Computed values

rhombohedral Mo6Ni7 (space group R-3m, #166) by EAM (force field) → unit cell volume (hexagonal axes) 523.1 Å³, number of formula units Z 3
tetragonal AlLuOY2 (space group P4/mmm, #123) by r2SCAN → unit cell volume 102.4 Å³, number of formula units Z 1
tetragonal GaGe2Mo5 (space group I4/mcm, #140) by r2SCAN → unit cell volume (32 atoms) 481.0 Å³, volume per atom 15.03 Å³
trigonal Fe2GeZn2 (space group P-3m1, #164) by PET-OMat-S (machine-learned potential) → unit cell volume (5 atoms) 74.10 Å³, volume per atom 14.82 Å³
CsCl-type HfRu by r2SCAN → unit cell volume (2 atoms) 33.71 Å³
monoclinic As3Ga4In2P3 (space group Cm, #8) by r2SCAN → unit cell volume 557.5 Å³, number of formula units Z 2, volume per atom 23.23 Å³
monoclinic Al3Cu (space group C2/m, #12) by BEEF-vdW → unit cell volume 121.4 Å³, number of formula units Z 2
γ-CuBr (space group F-43m) by vdW-DF2 → unit cell volume 209.0 Å³, number of atoms in the cell 8